First-principles data

ordered Mg0.4Hg0.2Zn0.4Se (Cmc2_1), temperature: 600, bands: hse06, carriers: holes, doping: 19
functional: strained cells' levels (r2SCAN, without spin-orbit coupling)
deformation potential constant for holes: 1.2 eV